Computed values

Within PET-OMat-S (machine-learned potential), tetragonal Li2CdSiSe4 (I-4) (under uniaxial strain of -0.8% in the [100] direction) is found to have a V/N of 24.9 A^3/atom. Within r2SCAN, Sn2CGe (P63mc) is found to have a V/N of 22.0 A^3/atom. Within r2SCAN, ZrBe (Cmcm) is found to have a V/N of 16.2 A^3/atom. Within r2SCAN, tetragonal Ru2PtNi (P4mm) is found to have a V/N of 13.3 A^3/atom. monoclinic Hf4FeCuP2 (Pm) (under uniaxial strain of +1% in the [001] direction) was studied in PET-OMat-S (machine-learned potential), where its V/N equals 16.5 A^3/atom. InSbTe2 (C2/m) (at 2 GPa) was studied in r2SCAN, where its V/N equals 35.2 A^3/atom. tetragonal PtAu4 (I4/m) (under biaxial strain of +0.75% in the (100) plane) was studied in r2SCAN, where its V/N equals 17.1 A^3/atom. Within r2SCAN, Ti3VIr2 (P-3m1) is found to have a V/N of 14.8 A^3/atom. Within PBEsol, Y3AgZn2 (P4/mmm) is found to have a V/N of 22.1 A^3/atom. Within r²SCAN+rVV10, a randomly mixed alloy of WxZr1−xS2 (x = 0.95) (R3m) is found to have a V/N of 18.2 A^3/atom. LiCe3S4 (Pm-3m) was studied in r2SCAN, where its V/N equals 23.8 A^3/atom. monoclinic Pd3AuTe8 (C2/m) was studied in r²SCAN+rVV10, where its V/N equals 24.8 A^3/atom. Within vdW-DF, tetragonal Ta2CrCo (P4/mmm) is found to have a V/N of 15.0 A^3/atom. trigonal Ca2Ni3 (P-3m1) was studied in PBEsol, where its V/N equals 21.7 A^3/atom. tetragonal Mn5Fe4Pd (P4/mmm) was studied in optPBE-vdW, where its V/N equals 12.0 A^3/atom. monoclinic Cu3As2 (C2/m) was studied in r²SCAN+rVV10, where its V/N equals 16.1 A^3/atom. tetragonal MnNi2 (I4/mmm) was studied in r2SCAN, where its V/N equals 11.3 A^3/atom. Within HSEsol, FeGe2 (I4/mcm) (+1.6% biaxial strain in the (110) plane) is found to have a V/N of 14.7 A^3/atom. orthorhombic BaNpO4 (Pbcm) was studied in r2SCAN, where its V/N equals 15.9 A^3/atom. ZnGeTeO6 (P-31c) was studied in r2SCAN, where its V/N equals 10.8 A^3/atom. Within r2SCAN, In3WN5 (I-42d) is found to have a V/N of 16.1 A^3/atom. Within r2SCAN, In3B2AsSb4 (R3m) is found to have a V/N of 26.8 A^3/atom. monoclinic As2TeSeS (P2_1/c) was studied in r²SCAN+rVV10, where its V/N equals 27.1 A^3/atom. Within r2SCAN, a randomly mixed alloy of PtxNi1−xGe (x = 0.75) (Pnma) is found to have a V/N of 15.7 A^3/atom.